Computed values

crystal & space group & theory & C_v(50 K) [J/(mol K)] & C_v(100 K) [J/(mol K)] & C_v(200 K) [J/(mol K)] & C_v(298 K) [J/(mol K)] & C_v(600 K) [J/(mol K)] & C_v(1000 K) [J/(mol K)] \\
\hline
InNbO4 & Pnc2 & r2SCAN & 15.0 & 45.6 & 90.0 & 113.4 & 138.0 & 145.2 \\
Ba2YVO6 & Fm-3m & r2SCAN & 46 & 106 & 176 & 207 & 237 & 245 \\
B27 HfB & - & r2SCAN & 7.6 & 18.8 & 31.6 & 39.0 & 46.6 & 48.6 \\
Ag2InGaTe4 & I-4 & r²SCAN+rVV10 & 100.8 & 158.4 & 187.2 & 193.6 & 198.4 & 199.2 \\
LaMg3As3 & R-3 & r²SCAN+rVV10 & 46.2 & 104.3 & 149.8 & 162.4 & 171.5 & 173.6 \\
ordered ZrSe0.5S1.5 & Pmn21 & r²SCAN+rVV10 & 16.8 & 39.9 & 61.8 & 68.4 & 73.2 & 74.1 \\
FeSi-type RuGe & - & r2SCAN & 9.8 & 27.8 & 42.0 & 46.2 & 49.0 & 49.6 \\
Sr2FeCrAsO3 & P4/nmm & r2SCAN & 34.4 & 90.4 & 147.2 & 170.4 & 191.2 & 196.0 \\
GeNb3S6 & P63/mcm & r2SCAN & 42 & 108 & 190 & 219 & 241 & 246 \\
Ba2Ca2P2O & I4/mmm & r²SCAN+rVV10 & 50.4 & 105.0 & 147.7 & 161.0 & 170.8 & 173.6 \\
RbGd2CuS4 & Cmcm & r2SCAN & 64.8 & 126.4 & 173.6 & 187.2 & 196.0 & 198.4 \\
CaMg3Si4O12 & C2 & r2SCAN & 24 & 102 & 240 & 326 & 434 & 474 \\
Ba3ZnSb2O9 & P-3m1 & r2SCAN & 61 & 158 & 261 & 309 & 354 & 366 \\
YAuGe & P63mc & r2SCAN & 32.4 & 56.4 & 69.3 & 72.3 & 74.1 & 74.7 \\
LaSeF & P-6m2 & r2SCAN & 22.5 & 46.8 & 64.8 & 69.9 & 73.5 & 74.4 \\
RbAg(NO3)2 & P21/c & r2SCAN & 72 & 118 & 147 & 168 & 211 & 232 \\
Sr2Ni2ZrS5 & C2/m & r2SCAN & 67 & 146 & 211 & 231 & 245 & 248 \\
CuGaCr4Se8 & F-43m & r2SCAN & 85 & 209 & 301 & 326 & 343 & 347 \\
SrAlO(BO3) & Pccn & r2SCAN & 20.3 & 49.7 & 88.9 & 113.4 & 149.8 & 163.8 \\
Pd7Se2 & P21/c & r2SCAN & 98.1 & 171.0 & 208.8 & 216.9 & 222.3 & 224.1 \\
YRhSi & Pnma & r2SCAN & 18.0 & 43.2 & 63.3 & 69.0 & 73.2 & 74.4 \\
YSc2N3 & Immm & r2SCAN & 9.0 & 42.0 & 93.6 & 118.2 & 140.4 & 146.4 \\
Sr3Ni2O6 & R-3c & r²SCAN+U & 33 & 97 & 183 & 222 & 260 & 268 \\
ordered Ba0.75Ca0.25F2 & I4/mmm & r2SCAN & 16.2 & 41.4 & 62.7 & 69.0 & 73.2 & 74.4 \\
SrCa2WN4 & Pbca & r2SCAN & 32.0 & 80.0 & 132.8 & 157.6 & 185.6 & 194.4 \\
BaCaMgBi2 & Cmc21 & r²SCAN+rVV10 & 63.0 & 97.5 & 116.0 & 120.5 & 123.5 & 124.5 \\
Rb2NaFeF6 & Fm-3m & r²SCAN+U & 63 & 132 & 197 & 222 & 242 & 247 \\
Ba3Co2RuO9 & Cm & r²SCAN+U & 60 & 135 & 242 & 297 & 351 & 366 \\
La2Be2O5 & C2/c & r2SCAN & 27.0 & 64.8 & 123.3 & 160.2 & 203.4 & 216.0 \\
Sr3YCr2O8 & P1 & r²SCAN+U & 42 & 125 & 231 & 281 & 329 & 342 \\
Mn2(HPO3)F2 & Pnma & r²SCAN+U & 27.0 & 74.7 & 129.6 & 156.6 & 193.5 & 209.7 \\
KHg2O2I & P6222 & r²SCAN+rVV10 & 68.4 & 96.6 & 120.0 & 132.0 & 144.6 & 147.6 \\